Simulation summary

[r2SCAN+rVV10] Ba2CuO3 [Immm, orthorhombic]: maximum local magnetic moment = 0.41 Bohr magnetons, saturation magnetization = 0.00 T, energy change from FM to the most stable non-FM ordering = -50 meV per magnetic atom
[r2SCAN+rVV10] NH4CrCl3 [P21/c]: ρ = 2.37 g/cm³, decomposition energy (negative if stable) = -5 meV atom⁻¹, energy of cohesion = 3.39 eV per atom
[r2SCAN+U] Mg14NiCrO16 [P4/mmm, tetragonal]: distance between the nearest magnesium and oxygen atoms = 2.05 Å, distance between the nearest chromium and oxygen atoms = 2.08 Å, distance between the nearest nickel and oxygen atoms = 2.13 Å
[DFT-r2SCAN] Sc2ZrRe5 [R-3m], (11-20) surface: E_surf = 2.79 J m-2
[r2SCAN+rVV10 with HSE06 band edges] Fe(110)/B-type pentoxide-type Ta2O5(110): n-SBH = 1.29 eV
[DFT-r2SCAN] ZnScRhO4 [Imma, orthorhombic], absolute temperature 300 K: lattice component of thermal conductivity (κ_l) = 25 W m-1 K-1, k_L (no isotope scattering) = 25 W m-1 K-1, lattice thermal conductivity of a polycrystal with 100 nm grains = 11 W m-1 K-1, lattice thermal diffusivity α_L = 8.9 mm²/s, constant-volume heat capacity = 2.77 MJ/(m³ K), heat-capacity-weighted anharmonic linewidth (% of frequency) = 0.92
[HSE06 + spin-orbit coupling] In0.1875Al0.75Ga0.0625N/In0.0625Al0.625Ga0.3125N (substrate: GaN(0001)): conduction band offset E_c(In0.0625Al0.625Ga0.3125N) − E_c(In0.1875Al0.75Ga0.0625N) = 0.227 eV, calculated band gap of In0.1875Al0.75Ga0.0625N = 3.937 eV, calculated band gap of In0.0625Al0.625Ga0.3125N = 4.174 eV
[r2SCAN + spin-orbit coupling] C18H36F6N4NiO6S4 [P-1, triclinic]: valence-band spin splitting Δ_v = 0.00 meV, spin-splitting coefficient α_VB = 0.00 eV Å, spin splitting Δ_CB = 0.00 meV, coefficient α of the linear-in-k spin splitting in the conduction band = 0.00 eV Å
[DFT-HSE06] CaMn2I6 [P-31m]: largest unsigned sphere-projected magnetic moment among manganese sites = 4.64 Bohr magnetons
[r2SCAN+rVV10 with HSE06 band edges] rhombohedral CaCN2(11-20) covered by hexagonal BeO(11-20): valence band offset E_v(BeO) − E_v(CaCN2) = -2.65 eV, conduction band offset E_c(BeO) − E_c(CaCN2) = 2.09 eV
[r2SCAN with the coupling to phonons] NdNiSn [Pnma]: γ (r2SCAN) = 8.88 mJ/(mol K²)
[r2SCAN+rVV10] La4SnTe2Se [P2/m, monoclinic]: ω_p = 3.26 eV, RMS Fermi velocity = 5.43 ×10⁵ m/s, resistivity–mean free path product (ρλ) = 26.2 ×10⁻¹⁶ Ω m², minimum plasma frequency = 3.06 eV, maximum plasma frequency = 3.54 eV, ρλ along the most favorable axis = 23.5 ×10⁻¹⁶ Ω m²
[r2SCAN with HSE06's shift] amorphous Sb34Sn8Se58 (remark: a learned potential made the glass): index of refraction at 1550 nm = 3.450
[DFT-r2SCAN] YRh5In4 [P4/mmm, tetragonal]: average interband ε₂ between 800 and 2500 nm = 30
[r2SCAN with HSE06's shift] amorphous Ge24Te57Se19 (remark: a learned potential made the glass): index of refraction at 1550 nm = 3.806
[r2SCAN+U] CuMn3O8 [R-3m, rhombohedral]: distance between the nearest manganese and oxygen atoms = 1.90 Å, distance between the nearest copper and oxygen atoms = 1.95 Å
[DFT-r2SCAN] Ca6Sn2ON [Fm-3m, cubic]: distance between the nearest calcium and nitrogen atoms = 2.40 Å, distance between the nearest calcium and oxygen atoms = 2.45 Å, distance between the nearest calcium and tin atoms = 3.43 Å
[HSE06 + spin-orbit coupling] CaLaGaO4 [Pnma, orthorhombic], hole carriers (remark: The holes are so heavy that they may hop rather than move in bands, which the calculation assumes): Seebeck coefficient at room temperature and a carrier concentration of 1e+18 cm⁻³ = 726 μV K⁻¹, Seebeck coefficient at room temperature and a carrier concentration of 1e+19 cm⁻³ = 528 μV K⁻¹, Seebeck coefficient at room temperature and a carrier concentration of 1e+20 cm⁻³ = 332 μV K⁻¹, Seebeck coefficient at room temperature and a carrier concentration of 1e+21 cm⁻³ = 147 μV K⁻¹
[r2SCAN+SOC] SrLaAgCu [F-43m, cubic]: mean atomic volume = 26.7 Å^3/atom
[r2SCAN+rVV10 with HSE06 band edges] cubic LaCd(111) on orthorhombic Si2N2O(100) (remark: this method failed a lab check: a barrier's change between two metals on one substrate): n-SBH = 2.92 eV, p-SBH = 3.73 eV
[DFT-PBEsol] scheelite-type CaMoO4 [I41/a], -1% biaxial strain in the (001) plane: lowest zone-center optical phonon frequency (negative if imaginary) = 99.71 cm⁻¹, ε_∞ (isotropic average) = 4.111, polarization-averaged long-wavelength refractive index = 2.027, optical birefringence (extraordinary minus ordinary) = 0.016; vs measured: unstrained CaMoO4 (powellite, I41/a): size of the birefringence 0.011 (at 589 nm); unstrained CaMoO4 (powellite, tetragonal, I41/a): refractive index 1.974 (at 589 nm)
[DFT-r2SCAN] Sr2CaPdPt6B2 [R-3m, rhombohedral]: width of the hyperbolic region = 0.00 eV, average interband ε₂ between 800 and 2500 nm = 40
[OFR2] InSb [Cmcm, orthorhombic]: heat of formation = -0.06 eV per atom; vs measured: InSb (F-43m): formation enthalpy -7.44 kcal/mol (298 K)
[r2SCAN+rVV10] BiPdTe [Pmn21, orthorhombic]: R(450 nm) = 58 %, R(550 nm) = 60 %, R(633 nm) = 57 %, R(650 nm) = 58 %
[r2SCAN+rVV10] La4SnSeS2 [P2/m, monoclinic]: average interband ε₂ between 800 and 2500 nm = 13
[rSCAN] CsNa2VSe4 [I-42m, tetragonal]: directionally averaged hole effective mass (harmonic mean) = 1.188 mₑ
[DFT-r2SCAN] Sc2V3Si4 [P21/c, monoclinic]: density of states at the Fermi level = 0.45 per eV per atom
[r2SCAN with HSE06 band edges] tetragonal BaTiO3 [P4mm, tetragonal], interstitial H (remark: By its imaginary polar vibration the perfect crystal would distort at 0 K, and these numbers are for the undistorted form): transition level ε(+1/0) measured down from the CBM = 0.00 eV
[DFT-r2SCAN] Ba6Ag2As [P21/c]: number of 5p electrons per barium atom in filled states = 6.0, occupied Ba 5p band center relative to the Fermi level = -14.58 eV, number of 4d electrons per silver atom in filled states = 9.9, occupied Ag 4d band center relative to the Fermi level = -4.80 eV, number of 4s electrons per arsenic atom in filled states = 1.9, occupied As 4s band center relative to the Fermi level = -9.85 eV
[r2SCAN+rVV10] As8Se3 [R-3m, rhombohedral]: bulk modulus B_0 = 40 GPa
[DFT-HSE06] α-quartz SiO2 [P3221], N on O's site next to interstitial Na (remark: the host may rearrange around N_O–Na_i(-2); some electrons of N_O–Na_i(-2) may be the host's own; the host may rearrange around Na_i(-1)): E_bind for n-type limit, E_F = E_c (isolated defects minus complex) = -0.09 eV
[r2SCAN+U] Li3FeF6 [Pna21, orthorhombic], absolute temperature 300 K: phonon frequency below which 50% of the heat is carried for a grain size of 100 nm = 61 cm⁻¹, phonon frequency below which 90% of the heat is carried for a grain size of 100 nm = 187 cm⁻¹